BaMn2As2 (space group I4/mmm) was studied in r2SCAN, where its net magnetic moment equals 0.00 μB per formula unit.
Within r2SCAN, rhombohedral VMoC (space group R3̄m) is found to have a net magnetic moment of 0.00 μB per formula unit.
orthorhombic lithium tellurate (Li₂TeO₄) (space group Cmmm) was studied in r2SCAN, where its net magnetic moment equals 0.00 μB per formula unit.
tetragonal Ba₅Mn₅O₁₃ (space group P4/m) was studied in v2-sregTM (remark: another spin order may be lower), where its net magnetic moment equals 18.99 μB per formula unit.
rhombohedral NiGeO₃ (space group R3̄) was studied in r2SCAN, where its net magnetic moment equals 0.00 μB per formula unit.
Within r2SCAN, CaEr2Hg6 (space group P6/mmm) (remark: 4f moments left out; the magnetic order is undecided) is found to have a net magnetic moment of 0.35 μB per formula unit.
Within HSE06, tetragonal BaSrCaFeSe₆ (space group P4₂/mmc) (remark: another spin order may be lower) is found to have a net magnetic moment of 2.14 μB per formula unit.
trigonal SbSe (space group P3̄m1) was studied in optB86b-vdW, where its net magnetic moment equals 0.00 μB per formula unit.
Within r2SCAN, monoclinic MnPt₂Co₃ (space group C2/m) (remark: another spin order may be lower) is found to have a net magnetic moment of 10.59 μB per formula unit.
Within HSEsol, AgBrCl (space group C2/m) is found to have a net magnetic moment of 0.00 μB per formula unit.
Within PBEsol, Hf2Ni (space group I4/mcm) is found to have a net magnetic moment of 0.00 μB per formula unit.
Mo2NiP (space group P21/m) was studied in r2SCAN, where its net magnetic moment equals 0.00 μB per formula unit.
Within r2SCAN, orthorhombic La₃Pd₂Al₉ (space group Immm) is found to have a net magnetic moment of 0.00 μB per formula unit.
orthorhombic KNaCd₂F₆ (space group Pmc2₁) was studied in r2SCAN, where its net magnetic moment equals 0.00 μB per formula unit.
monoclinic Sr₂TiF₇ (space group P2₁/c) was studied in r²SCAN+U, where its net magnetic moment equals 1.0 μB per formula unit.
Within PBE, orthorhombic Pd₉In (space group Cmmm) is found to have a net magnetic moment of 0.00 μB per formula unit.
orthorhombic SmNiGa (space group Pnma) was studied in r2SCAN (remark: 4f moments left out), where its net magnetic moment equals 0.00 μB per formula unit.
Within LAK, monoclinic H₁₂CrAs₄Cl₂I (space group C2/m) (remark: another spin order may be lower) is found to have a net magnetic moment of 3.0 μB per formula unit.
triclinic NiTe₇O₁₅ (space group P1) was studied in r²SCAN+rVV10, where its net magnetic moment equals 0.00 μB per formula unit.
rhombohedral PbBiTe₂ (space group R3̄m) was studied in r2SCAN, where its net magnetic moment equals 0.00 μB per formula unit.
Within r2SCAN, MnCoPtNi (space group Imma) (remark: another spin order may be lower) is found to have a net magnetic moment of 6.41 μB per formula unit.
tetragonal Sr₃Fe₂O₅Br₂ (space group I4/mmm) was studied in r²SCAN+U, where its net magnetic moment equals 0.00 μB per formula unit.
monoclinic lead sesquioxide (Pb₂O₃) (space group P2₁/c) was studied in r2SCAN, where its net magnetic moment equals 0.00 μB per formula unit.
Mn2Au2OS3 (space group P-6m2) was studied in r2SCAN (remark: the magnetic order is undecided), where its net magnetic moment equals 0.00 μB per formula unit.
triclinic MgNiF₅ (space group P1̄) was studied in r²SCAN+U, where its net magnetic moment equals 0.00 μB per formula unit.
ScW2C3 (space group P63/mcm) was studied in r2SCAN, where its net magnetic moment equals 0.00 μB per formula unit.
Within HSE06, tetragonal cesium tetrafluoromanganate(II) (Cs₂MnF₄) (space group I4/mmm) (remark: other calculations of this phase find no net moment) is found to have a net magnetic moment of 5.00 μB per formula unit.
tetragonal KLaCr₂O₆ (space group P4/mmm) was studied in r2SCAN (remark: another spin order may be lower), where its net magnetic moment equals 4.0 μB per formula unit.
Within r2SCAN, monoclinic scandium dioxide (ScO₂) (space group C2/m) is found to have a net magnetic moment of 0.00 μB per formula unit.
Within r2SCAN, cubic CaPtH₆ (space group F4̄3m) is found to have a net magnetic moment of 0.00 μB per formula unit.
monoclinic KYCd₂Te₄ (space group C2/m) was studied in HSEsol, where its net magnetic moment equals 0.00 μB per formula unit.
Within r2SCAN, trigonal RuCo₆Ag₃ (space group P3m1) (remark: another spin order may be lower) is found to have a net magnetic moment of 11.12 μB per formula unit.